With r²SCAN, we obtain for Ga5AlN6 (gallium aluminum nitride) (P3m1, #156) a volume of the conventional unit cell (Z = 1) of 134.6 Å³.
Calculations on Cl4Rb2S (I4/mmm, #139) with r2SCAN+rVV10 yield a volume of the conventional unit cell (14 atoms) of 438.6 Å³ and a volume per atom of 31.33 Å³.
With r2SCAN+D3, we obtain for rubidium iron molybdate (RbFeMo2O8) (P-3m1, #164) (remark: D3 may have made this false) a volume of the conventional unit cell (Z = 1) of 216.4 Å³ and a volume per atom of 18.03 Å³.
With HSE, we obtain for Ba4C2CuLiO10 (I-42m, #121) a volume of the conventional unit cell of 508.0 Å³ and a number of formula units Z of 2.
With GGA-PBEsol, we obtain for Ca2NPSr (P4/mmm, #123) a volume of the conventional unit cell of 109.4 Å³ and a number of formula units Z of 1.
With rev-vdW-DF2, we obtain for Pt2S3Se3Ta (Cm, #8) a volume of the conventional unit cell of 366.3 Å³ and a number of atoms in the cell of 18.
Calculations on Ge5Si (P2/m) with GFN1-xTB (tight binding) yield a volume of the conventional unit cell (12 atoms) of 287.4 Å³.
With GFN1-xTB (tight binding), we obtain for bcc titanium a volume of the conventional unit cell of 35.60 Å³, a number of atoms in the cell of 2 and a volume per atom of 17.80 Å³.